According to r2SCAN, AgAl7 (Fmmm) has an energy above hull (E_hull) of 43 meV per atom, an atomisation energy per atom of 3.47 eV per atom, a density of states at the Fermi level of 0.36 per eV per atom, an unenhanced Sommerfeld coefficient γ of 6.80 mJ/(mol K²) and a density ρ of 3.80 g/cm^3.
According to r2SCAN+rVV10, a-Ta2O5–HfO2–Al2O3 (44.2 mol% Ta2O5, 45 mol% HfO2, 10.9 mol% Al2O3) (remark: a learned potential made the glass) has a S_vib at T = 300 K of 2.37 k_B per atom and a zero-point energy (ZPE) of 73.0 meV per atom.
At the r2SCAN level, Ce2TaIr4Si3 (P-4m2) shows an energy above hull (E_hull) of 0.0 meV per atom, an atomisation energy per atom of 6.87 eV per atom, a density of states at the Fermi level of 0.85 per eV per atom, an unenhanced Sommerfeld coefficient γ of 20.1 mJ/(mol K²), a density ρ of 12.31 g/cm^3 and a SOC-corrected formation energy of -1.035 eV per atom.
Experiment gives Na2HPO4 (P21/m) a heat capacity of 32.34 cal/(mol K) (298.15 K, adiabatic calorimetry). According to r2SCAN, Na2HPO4 (P21/c) has a heat capacity at 50 K and constant volume of 24.8 J/(mol K), a heat capacity at 100 K and constant volume of 62.4 J/(mol K), a heat capacity at 200 K and constant volume of 104.0 J/(mol K), a heat capacity at 298 K and constant volume of 128.0 J/(mol K), a heat capacity at 600 K and constant volume of 165.6 J/(mol K) and a heat capacity at 1000 K and constant volume of 182.4 J/(mol K).
At the PET-OMAD-S (machine-learned potential) level, W3Mo (Pm-3n) shows a lowest optical phonon frequency at Γ (imaginary shown as negative) of 108.9 cm^-1, a directionally averaged linear coefficient of thermal expansion (CTE) at 300 K of 4.824 ppm/°C, a Grüneisen parameter at 300 K of 1.721, a CP(T = 300 K) of 95.08 J/(mol K) and an entropy S at T = 298.15 K of 132.52 J/(mol K).
According to r2SCAN, FrCaH3 (Pm-3m) has a vibrational entropy at 50 K of 21.5 J/(mol K), a vibrational entropy at 100 K of 46.0 J/(mol K), a vibrational entropy at 200 K of 81.5 J/(mol K), a vibrational entropy at 298 K of 110.0 J/(mol K), a vibrational entropy at 600 K of 176.5 J/(mol K) and a vibrational entropy at 1000 K of 234.5 J/(mol K).
According to r2SCAN, Ca9In4N (I4/m) has an energy above hull (E_hull) of 44 meV per atom, an atomisation energy per atom of 2.94 eV per atom, a density of states at the Fermi level of 0.78 per eV per atom, an unenhanced Sommerfeld coefficient γ of 25.9 mJ/(mol K²) and a density ρ of 3.33 g/cm^3.
According to r2SCAN, La4Y3 (Immm) has an energy above hull (E_hull) of 32 meV per atom, an atomisation energy per atom of 3.98 eV per atom, a density of states at the Fermi level of 1.12 per eV per atom, an unenhanced Sommerfeld coefficient γ of 18.55 mJ/(mol K²) and a density ρ of 5.34 g/cm^3.
According to r2SCAN, GeSi5 (P2/m) has a lowest optical phonon frequency at Γ (imaginary shown as negative) of 97.06 cm^-1, a directionally averaged linear coefficient of thermal expansion (CTE) at 300 K of 3.054 ppm/°C, a Grüneisen parameter at 300 K of 0.520, a CP(T = 300 K) of 121.92 J/(mol K) and an entropy S at T = 298.15 K of 125.16 J/(mol K).
According to r2SCAN, Sc3WMn8 (P1) has an energy above hull (E_hull) of 84 meV per atom, an atomisation energy per atom of 3.85 eV per atom, a density of states at the Fermi level of 0.77 per eV per atom, an unenhanced Sommerfeld coefficient γ of 21.7 mJ/(mol K²), a density ρ of 6.62 g/cm^3 and a SOC-corrected formation energy of -0.023 eV per atom.
At the r2SCAN level, Zr5Cu4Zn (P4/mmm) shows an energy above hull (E_hull) of 44 meV per atom, an atomisation energy per atom of 4.70 eV per atom, a density of states at the Fermi level of 0.60 per eV per atom, an unenhanced Sommerfeld coefficient γ of 14.1 mJ/(mol K²) and a density ρ of 7.34 g/cm^3.
At the r2SCAN level, PdRhTiSe4 (Cm) shows an energy above hull (E_hull) of 10 meV per atom, an atomisation energy per atom of 4.27 eV per atom, a density of states at the Fermi level of 0.52 per eV per atom, an unenhanced Sommerfeld coefficient γ of 8.61 mJ/(mol K²) and a density ρ of 7.02 g/cm^3.
According to PBEsol+DMFT, V2CS (R-3m) has an electronic heat capacity coefficient of 6.236 mJ/(mol K²).
At the r2SCAN+U level, Ni2PdF6 (P-31m) shows a heat capacity at 50 K and constant volume of 29.7 J/(mol K), a heat capacity at 100 K and constant volume of 86.4 J/(mol K), a heat capacity at 200 K and constant volume of 160.2 J/(mol K), a heat capacity at 298 K and constant volume of 189.9 J/(mol K), a heat capacity at 600 K and constant volume of 215.1 J/(mol K) and a heat capacity at 1000 K and constant volume of 221.4 J/(mol K).
According to r2SCAN, V2NiPt8 (Immm) has an energy above hull (E_hull) of 81 meV per atom, an atomisation energy per atom of 5.74 eV per atom, a density of states at the Fermi level of 0.51 per eV per atom, an unenhanced Sommerfeld coefficient γ of 13.2 mJ/(mol K²), a density ρ of 17.46 g/cm^3 and a SOC-corrected formation energy of -0.321 eV per atom.
At the r2SCAN level, CaGd2O4 (Fd-3m) shows a vibrational entropy at 50 K of 12.6 J/(mol K), a vibrational entropy at 100 K of 43.4 J/(mol K), a vibrational entropy at 200 K of 109.2 J/(mol K), a vibrational entropy at 298 K of 163.1 J/(mol K), a vibrational entropy at 600 K of 274.4 J/(mol K) and a vibrational entropy at 1000 K of 361.2 J/(mol K).
At the PET-OMAD-S (machine-learned potential) level, Ge3SnO8 (C2/m) shows a lowest optical phonon frequency at Γ (imaginary shown as negative) of 136.8 cm^-1, a directionally averaged linear coefficient of thermal expansion (CTE) at 300 K of 5.470 ppm/°C, a Grüneisen parameter at 300 K of 1.144, a CP(T = 300 K) of 215.6 J/(mol K) and an entropy S at T = 298.15 K of 185.0 J/(mol K).
According to PET-OMAD-S (machine-learned potential), RhBiS (P213) has a lowest optical phonon frequency at Γ (imaginary shown as negative) of 74.23 cm^-1, a directionally averaged linear coefficient of thermal expansion (CTE) at 300 K of 9.337 ppm/°C, a Grüneisen parameter at 300 K of 1.757, a CP(T = 300 K) of 70.17 J/(mol K) and an entropy S at T = 298.15 K of 94.56 J/(mol K).
According to PBEsol+DMFT, FePdSb4 (P21/c) has an electronic heat capacity coefficient of 9.246 mJ/(mol K²).
At the r2SCAN+U level, CoSc2TiO6 (R3) shows a vibrational entropy at 50 K of 5 J/(mol K), a vibrational entropy at 100 K of 31 J/(mol K), a vibrational entropy at 200 K of 103 J/(mol K), a vibrational entropy at 298 K of 171 J/(mol K), a vibrational entropy at 600 K of 321 J/(mol K) and a vibrational entropy at 1000 K of 442 J/(mol K).
According to r2SCAN, RaHg4 (I4/mmm) has an energy above hull (E_hull) of 0.0 meV per atom, an atomisation energy per atom of 1.06 eV per atom, a density of states at the Fermi level of 0.43 per eV per atom, an unenhanced Sommerfeld coefficient γ of 5.00 mJ/(mol K²), a density ρ of 11.29 g/cm^3 and a SOC-corrected formation energy of -0.419 eV per atom.
At the r2SCAN+rVV10 level, a-C30H10N7Si53 (mass density 2.502 g cm⁻³) (remark: a learned potential made the glass) shows a S_vib at T = 300 K of 1.41 k_B per atom and a zero-point energy (ZPE) of 105 meV per atom.
At the PBEsol+DMFT level, the LaCoBC(001) surface (P4/nmm) (t_film = 7.7 Å) shows an electronic heat capacity coefficient of 14.496 mJ/(mol K²).
According to r2SCAN+rVV10, RbCuPtSe3 (P21/m) has an energy above hull (E_hull) of 45 meV per atom, an atomisation energy per atom of 3.81 eV per atom, a density of states at the Fermi level of 0.27 per eV per atom, an unenhanced Sommerfeld coefficient γ of 3.78 mJ/(mol K²), a density ρ of 6.66 g/cm^3 and a SOC-corrected formation energy of -0.609 eV per atom.
At the r2SCAN level, CuGaCl4 (P-42c) shows a vibrational entropy at 50 K of 42.0 J/(mol K), a vibrational entropy at 100 K of 96.0 J/(mol K), a vibrational entropy at 200 K of 174.6 J/(mol K), a vibrational entropy at 298 K of 228.0 J/(mol K), a vibrational entropy at 600 K of 328.2 J/(mol K) and a vibrational entropy at 1000 K of 403.8 J/(mol K).
According to r2SCAN+rVV10, NiN2Se2 (C2/m) has a heat capacity at 50 K and constant volume of 45.0 J/(mol K), a heat capacity at 100 K and constant volume of 79.5 J/(mol K), a heat capacity at 200 K and constant volume of 103.5 J/(mol K), a heat capacity at 298 K and constant volume of 110.0 J/(mol K), a heat capacity at 600 K and constant volume of 115.5 J/(mol K) and a heat capacity at 1000 K and constant volume of 119.0 J/(mol K).
According to r2SCAN, Sc6Ni7Zn16 (Fm-3m) has an energy above hull (E_hull) of 5 meV per atom, an atomisation energy per atom of 3.15 eV per atom, a density of states at the Fermi level of 0.57 per eV per atom, an unenhanced Sommerfeld coefficient γ of 39.2 mJ/(mol K²) and a density ρ of 6.80 g/cm^3.
At the r2SCAN level, Y3Ir4Sn4 (Immm) shows an energy above hull (E_hull) of 196 meV per atom, an atomisation energy per atom of 5.50 eV per atom, a density of states at the Fermi level of 0.52 per eV per atom, an unenhanced Sommerfeld coefficient γ of 13.5 mJ/(mol K²), a density ρ of 10.54 g/cm^3 and a SOC-corrected formation energy of -0.593 eV per atom.
At the PBEsol+DMFT level, Rh8Pd (I4/mmm) shows an electronic heat capacity coefficient of 36.117 mJ/(mol K²).
At the PBEsol+DMFT level, Ru4FeAl5 (P4/mmm) shows an electronic heat capacity coefficient of 33.35 mJ/(mol K²).
According to first-order quasi-harmonic phonons in HSE06 (with r2SCAN's k-mesh correction), MgZrO3 (R3c) has an orientationally averaged CLTE at T = 300 K calculated with HSE06 of 8.0 ppm/°C, a HSE06 mean CLTE, 300 K to 1000 K of 9.6 ppm/°C, a thermodynamic Grüneisen parameter at 300 K calculated with the HSE06 hybrid functional of 1.40, a HSE06 thermal pressure coefficient at 300 K of 3.84 MPa/K, a KR (300 K, HSE06) of 158.6 GPa and a specific heat at constant pressure at 300 K calculated with HSE06 of 96.0 J/(mol K).
At the r2SCAN level, Ta3WCr8 (P3m1) shows an energy above hull (E_hull) of 147 meV per atom, an atomisation energy per atom of 4.85 eV per atom, a density of states at the Fermi level of 0.93 per eV per atom, an unenhanced Sommerfeld coefficient γ of 26.3 mJ/(mol K²), a density ρ of 11.73 g/cm^3 and a SOC-corrected formation energy of 0.122 eV per atom.